First-principles data

We ran r2SCAN+rVV10 on Rb2Cu2PaSe4 (rubidium copper protactinium selenide) [C2/m, monoclinic] and found that its hole eff. mass (b direction) is 34 mₑ.

We ran r2SCAN+U on Sr3NiInO6 (strontium nickel indium oxide) [P2_1/c, monoclinic] and found that its hole eff. mass (b direction) is 4.6 mₑ, its hole eff. mass (3° from bc-plane normal) is 5.5 mₑ and its m* of holes at 3° from the c-axis is 8.3 mₑ.

We ran r2SCAN+rVV10 on CsFeS2 (cesium iron sulfide) [Immm, orthorhombic] and found that its hole mass along the a-axis is 0.97 mₑ, its hole eff. mass (b direction) is 1.1 mₑ and its hole eff. mass (c direction) is 16 mₑ.

When Sr2FeNbO6 (strontium iron niobium oxide) [P4/mmm, tetragonal] is calculated with r2SCAN+U, the valence-band hole effective mass within the ab plane is 6.1 mₑ and the hole eff. mass (c direction) is 0.41 mₑ.

We ran r2SCAN+rVV10 on KErMgCl6 (potassium erbium magnesium chloride) [P-31c, trigonal] and found that its valence-band hole effective mass within the ab plane is 11 mₑ and its hole eff. mass (c direction) is 4.0 mₑ.

We ran r²SCAN on Pr2HfS5 (praseodymium hafnium sulfide) [Pnma, orthorhombic] and found that its hole eff. mass (c direction) is 0.46 mₑ, its hole eff. mass (b direction) is 0.67 mₑ and its hole mass along the a-axis is 1.2 mₑ.

When Cs2ThO3 (cesium thorium oxide) [C2/m, monoclinic] is calculated with r²SCAN, the effective mass of holes at an angle of 4° to [10−1] is 1.8 mₑ, the hole eff. mass (b direction) is 3.2 mₑ and the effective mass of holes at an angle of 2° to [101] is 3.8 mₑ.

We ran r²SCAN on BaTc2O8 (barium technetium oxide) [C2/m, monoclinic] and found that its hole mass 4° off the a-axis is 2.2 mₑ, its hole effective mass at 4° from the normal to the ab plane is 4.3 mₑ and its hole eff. mass (b direction) is 15 mₑ.